DFT results

CrHg3 (space group I4/mmm) by WC (remark: not the ground state) -> total magnetic moment per formula unit 0.00 μB
SrCaNi4 (space group F-43m) by r²SCAN (remark: the magnetic order is undecided) -> total magnetic moment per formula unit 0.65 μB
Co3NiH4 (space group Pm-3m) by PBEsol (remark: another spin order may be lower) -> total magnetic moment per formula unit 3.48 μB
TmBi2O4I (space group P4/mmm) by HSEsol (remark: other calculations of this phase find no net moment) -> total magnetic moment per formula unit 2.0 μB
CsCr2OS2 (space group Pmma) by r²SCAN -> total magnetic moment per formula unit 0.00 μB
AgTe5 (space group Cmcm) by optB86b-vdW -> total magnetic moment per formula unit 0.00 μB
UN (space group Fm-3m) by HSEsol -> total magnetic moment per formula unit 0.25 μB
WNiCu2 (space group Pmmn) by r²SCAN -> total magnetic moment per formula unit 0.00 μB
Ta2Mo2C3 (space group R-3m) by r²SCAN -> total magnetic moment per formula unit 0.00 μB
Al4GeAs2Se (space group I-4) by r²SCAN -> total magnetic moment per formula unit 0.00 μB
RbZr2OTe2 (space group P4/mmm) by r²SCAN+rVV10 -> total magnetic moment per formula unit 0.00 μB
orthorhombic RuB2 by r²SCAN -> total magnetic moment per formula unit 0.00 μB